Calculated properties

Q: What does r2SCAN+rVV10 give for C2/m NbAs2(10-1) on I4/mcm Ba3TiS5(001) (remark: this method failed a lab check: work of separation)?
A: The work of separation is 0.775 J/m².

Q: What does r2SCAN+rVV10 give for body-centered tetragonal In (101) on rhombohedral Bi2Se3 (0001) (remark: this method failed a lab check: work of separation)?
A: The work of separation is 0.46 J/m².

Q: What does r2SCAN+rVV10 give for tetragonal TiSb2 (101) on cubic NbO (100)?
A: The work of separation is 2.64 J/m², the shortest distance across is 2.12 Å and the contact potential is 1.06 eV.

Task: estimate the r2SCAN+rVV10 result for cubic CoSi2 (111) on tetragonal Ta3B2 (100).
Answer: work of separation 4.75 J/m², shortest distance across 2.01 Å and contact potential 1.64 eV

Q: What does r2SCAN+rVV10 give for fcc Al (111) on bcc Cr (111), coincidence cell 4?
A: The work of separation is 3.62 J/m², the shortest distance across is 2.50 Å and the contact potential is 0.312 eV.

Task: estimate the r2SCAN+rVV10 result for rhombohedral LaAlO3 (11-20) on tetragonal CuInS2 (110), coincidence cell 2.
Answer: work of separation 1.37 J/m², shortest distance across 2.19 Å and interface dipole -0.965 eV

Q: What does r2SCAN+rVV10 give for Nb-ended aluminium diboride-type NbB2 (0001) covered by Al (111)?
A: The work of separation is 4.05 J/m², the work of adhesion (at most twice the metal's surface energy) is 2.06 J/m², the contact angle is 0 degrees and the spacing is 2.28 Å.

Task: estimate the r2SCAN+rVV10 result for tetragonal AlInP2 (001) [zincblende (100)] on grossite CaAl4O7 (100).
Answer: work of separation 0.83 J/m², shortest distance across 2.10 Å and interface dipole 1.10 eV

Task: estimate the r2SCAN+rVV10 result for delafossite PtCoO2 (01-12) on rhombohedral LiRhO2 (10-14) (remark: this method failed a lab check: work of separation).
Answer: work of separation 2.32 J/m²

Task: estimate the r2SCAN+rVV10 result for Al2O3 (100) (β-gallia type) covered by Sb (0001) (remark: this method failed a lab check: a work of adhesion's change between two substrates).
Answer: work of separation 0.260 J/m², work of adhesion (at most twice the metal's surface energy) 0.261 J/m² and contact angle 97.6 degrees

Task: estimate the r2SCAN+rVV10 result for I41/a BaMoO4(001) on P63/mmc K3As(10-11).
Answer: work of separation 0.42 J/m², shortest distance across 2.58 Å and interface dipole 0.90 eV

Task: estimate the r2SCAN+rVV10 result for trigonal TiSe2 (0001) on hexagonal Hf (0001).
Answer: work of separation 2.27 J/m², shortest distance across 2.61 Å and contact potential 0.94 eV

Task: estimate the r2SCAN+rVV10 result for rhombohedral ZnSnF6 (01-12) on hexagonal GaN (11-20).
Answer: work of separation 1.66 J/m², shortest distance across 1.87 Å and interface dipole 2.77 eV

Q: What does r2SCAN+rVV10 give for cubic CdTe (110) on orthorhombic CaCl2 (110)?
A: The work of separation is 0.21 J/m², the shortest distance across is 2.76 Å and the interface dipole is -0.28 eV.

Task: estimate the r2SCAN+rVV10 result for fcc Cu (111) on tetragonal TaO2 (100).
Answer: work of separation 1.04 J/m², shortest distance across 2.02 Å and contact potential 0.451 eV

Q: What does r2SCAN+rVV10 give for Pnma Ca2Si(001) on R-3c ScBO3(10-14)?
A: The work of separation is 1.13 J/m², the shortest distance across is 2.28 Å and the interface dipole is -0.56 eV.

Task: estimate the r2SCAN+rVV10 result for rock-salt NiO (100) on hexagonal CuAlO2 (10-10).
Answer: work of separation 0.931 J/m², shortest distance across 2.20 Å and interface dipole 0.386 eV

Task: estimate the r2SCAN+rVV10 result for P-1 Te3SeO8(001) on Pm-3m RbAu(110).
Answer: work of separation 0.333 J/m², shortest distance across 2.88 Å and interface dipole 0.532 eV

Q: What does r2SCAN+rVV10 give for rhombohedral Ba2NF (10-14) on tetragonal InGaP2 (001) [zincblende (100)]?
A: The work of separation is 1.29 J/m², the shortest distance across is 1.84 Å and the interface dipole is -2.11 eV.

Task: estimate the r2SCAN+rVV10 result for Pm-3m TbZn(111) on Fm-3m Co(111).
Answer: work of separation 3.36 J/m², shortest distance across 2.46 Å and contact potential -1.27 eV

Q: What does r2SCAN+rVV10 give for tetragonal CuAlSe2 (110) on tetragonal CuGaS2 (110)?
A: The work of separation is 1.31 J/m², the shortest distance across is 2.23 Å and the interface dipole is -0.0248 eV.

Task: estimate the r2SCAN+rVV10 result for F-43m GaAs(110) on R3m BaTiO3(11-20).
Answer: work of separation 1.15 J/m², shortest distance across 1.97 Å and interface dipole 1.70 eV

Task: estimate the r2SCAN+rVV10 result for cubic YZn (100) on tetragonal ZnP2 (001) (remark: this method failed a lab check: work of separation).
Answer: work of separation 2.08 J/m²

Task: estimate the r2SCAN+rVV10 result for hexagonal MoSe2 (0001) on rhombohedral Bi2Te3 (0001).
Answer: work of separation 0.27 J/m², shortest distance across 3.65 Å and interface dipole 0.05 eV